DFT results

Ag3In2(PO4)3 (C2/c) | r2SCAN + SOC | spin-splitting energy ΔE (VB) 0.00 meV | linear spin-splitting coefficient for holes 0.00 eV Å | spin splitting ΔCB 0.00 meV | k-linear conduction-band spin-splitting coefficient 0.00 eV Å
Rb2Ga2Sb2Se (C2/m) | r2SCAN + SOC | spin-splitting energy ΔE (VB) 0.00 meV | linear spin-splitting coefficient for holes 0.00 eV Å | spin splitting ΔCB 0.00 meV | k-linear conduction-band spin-splitting coefficient 0.00 eV Å
CuP10 (P-1) | r2SCAN + SOC | spin-splitting energy ΔE (VB) 0.00 meV | linear spin-splitting coefficient for holes 0.00 eV Å | spin splitting ΔCB 0.00 meV | k-linear conduction-band spin-splitting coefficient 0.00 eV Å
Cs2PbICl3 (I4mm) | r2SCAN + SOC | spin-splitting energy ΔE (VB) 5 meV | linear spin-splitting coefficient for holes 0.28 eV Å | spin splitting ΔCB 4 meV | k-linear conduction-band spin-splitting coefficient 0.22 eV Å
C19H16ClNO (P-1) | r2SCAN + SOC | spin-splitting energy ΔE (VB) 0.00 meV | linear spin-splitting coefficient for holes 0.00 eV Å | spin splitting ΔCB 0.00 meV | k-linear conduction-band spin-splitting coefficient 0.00 eV Å
Nb2Co2InBi (I-42d) | r2SCAN + SOC | spin-splitting energy ΔE (VB) 0.00 meV | spin splitting ΔCB 2 meV
RbNaAgBi (P21/m) | r2SCAN + SOC | spin-splitting energy ΔE (VB) 0.00 meV | linear spin-splitting coefficient for holes 0.00 eV Å | spin splitting ΔCB 0.00 meV | k-linear conduction-band spin-splitting coefficient 0.00 eV Å
BaLaAgS3 (C2/m) | r2SCAN + SOC | spin-splitting energy ΔE (VB) 0.00 meV | linear spin-splitting coefficient for holes 0.00 eV Å | spin splitting ΔCB 0.00 meV | k-linear conduction-band spin-splitting coefficient 0.00 eV Å
SrGa2P2 (P63/mmc) | r2SCAN + SOC | spin-splitting energy ΔE (VB) 0.00 meV | linear spin-splitting coefficient for holes 0.00 eV Å | spin splitting ΔCB 0.00 meV | k-linear conduction-band spin-splitting coefficient 0.00 eV Å
NaTl4Cl5 (C2/m) | r2SCAN + SOC | spin-splitting energy ΔE (VB) 0.00 meV | linear spin-splitting coefficient for holes 0.00 eV Å | spin splitting ΔCB 0.00 meV | k-linear conduction-band spin-splitting coefficient 0.00 eV Å
C6H10N8S2 (C2/c) | r2SCAN + SOC | spin-splitting energy ΔE (VB) 0.00 meV | linear spin-splitting coefficient for holes 0.00 eV Å | spin splitting ΔCB 0.00 meV | k-linear conduction-band spin-splitting coefficient 0.00 eV Å
SrCu2F8 (I-4) | r2SCAN + SOC | spin-splitting energy ΔE (VB) 26 meV | spin splitting ΔCB 0.00 meV
SrAl2O(BO3)2 (R32) | r2SCAN + SOC | spin-splitting energy ΔE (VB) 0.00 meV | spin splitting ΔCB 0.00 meV
Cu6TaNbTe8 (P-4m2) | r2SCAN + SOC | spin-splitting energy ΔE (VB) 0.00 meV | spin splitting ΔCB 0.00 meV | k-linear conduction-band spin-splitting coefficient 0.08 eV Å
NaPbInF6 (P42nm) | r2SCAN + SOC | spin-splitting energy ΔE (VB) 3 meV | spin splitting ΔCB 120 meV | k-linear conduction-band spin-splitting coefficient 0.56 eV Å
NaTlO2 (R-3m) | r2SCAN + SOC | spin-splitting energy ΔE (VB) 0.00 meV | linear spin-splitting coefficient for holes 0.00 eV Å | spin splitting ΔCB 0.00 meV | k-linear conduction-band spin-splitting coefficient 0.00 eV Å